Computed values

[phonons at Γ and the response to a field (r2SCAN+rVV10)] Ga4SnSb2Se (space group I-42m): static permittivity, as AMSET was given it = 18.1, polar phonon's effective energy = 24 meV